{"compound": "FeGaHfRu", "space_group": "I4̄m2", "method": "r2SCAN", "worst-axis ρ0λ [×10⁻¹⁶ Ω m²]": 145}